DFT results

When ordered Sc0.8Ga0.2N (space group Immm) is calculated with DFT-PBEsol, the unit-cell volume (20 atoms) is 217.7 Å³.
We ran DFT-r2SCAN on rock-salt ZnTe (space group Fm-3m) and found that its unit-cell volume is 188.3 Å³, its number of formula units Z is 4 and its volume per atom is 23.54 Å³.
When indium tin oxide (In4SnO8) (space group C2/m) is calculated with PBEsol+D3 (remark: doubtful: it relaxed to a cell whose proportions differ from the given one's by over 8%), the unit-cell volume is 355.6 Å³ and the number of atoms in the cell is 26.
When calcium yttrium molybdenum oxide (CaYMo2O6) (space group Pm) is calculated with r2SCAN+U, the unit-cell volume (Z = 2) is 245.2 Å³.
When scandium cobalt germanide (Sc2Co3Ge) (space group P6_3/mmc) is calculated with DFT-PBEsol, the unit-cell volume is 161.8 Å³, the number of formula units Z is 2 and the volume per atom is 13.48 Å³.
When RhTeBr (space group P3m1) is calculated with r2SCAN+rVV10, the unit-cell volume (3 atoms) is 75.62 Å³.
When potassium copper indium selenide (K2CuIn3Se6) (space group C2/c) is calculated with r2SCAN+rVV10, the unit-cell volume (Z = 8) is 2766 Å³.
When ordered Al0.5In0.5Pt (space group Cmcm) is calculated with SevenNet-0 (machine-learned potential), the unit-cell volume (16 atoms) is 286.8 Å³ and the volume per atom is 17.92 Å³.
We ran LC-ωPBE+SOC on cesium cadmium tin silicide (Cs4Cd2SnSi) (space group Amm2) and found that its unit-cell volume (16 atoms) is 688.2 Å³.
We ran DFT-PBEsol on zirconium telluride (ZrTe) (space group P6_3mc) and found that its unit-cell volume is 108.4 Å³, its number of atoms in the cell is 4 and its volume per atom is 27.11 Å³.
When ZnIn2Te4 (space group I-4) is calculated with DFT-r2SCAN, the unit-cell volume is 480.6 Å³ and the number of atoms in the cell is 14.
We ran HSEsol on WPd2 (space group Immm) and found that its unit-cell volume is 86.20 Å³ and its number of formula units Z is 2.